First-principles data

## RbI3 (I4/mmm)
PBE results
remark: doubtful: it relaxed to a cell whose proportions differ from the given one's by over 8%
conventional cell volume (8 atoms): 397.4 Å³
volume per atom: 49.67 Å³

## Ca2ZnSnN (P4/mmm)
r²SCAN+D3(BJ) results
conventional cell volume: 101.0 Å³
number of atoms in the cell: 5

## NiCuAl4 (C2/m)
LDA results
conventional cell volume: 158.7 Å³
number of atoms in the cell: 12
volume per atom: 13.23 Å³

## CsKS2 (Imm2)
SevenNet-0 (machine-learned potential) results
conventional cell volume: 323.8 Å³
number of formula units Z: 2

## Cs2TlBr3 (Immm)
mBEEF results
conventional cell volume (Z = 2): 557.7 Å³
volume per atom: 46.47 Å³

## NiSnSb (F-43m)
sX-LDA results
conventional cell volume (12 atoms): 238.6 Å³

## SnGeS4 (P2/m)
PET-OMAD-S+D3(BJ) (machine-learned potential) results
conventional cell volume: 117.1 Å³
number of atoms in the cell: 6

## Na2LiRhCl6 (R3)
r²SCAN+D3(BJ) results
conventional cell volume (hexagonal axes): 680.5 Å³
number of atoms in the cell: 30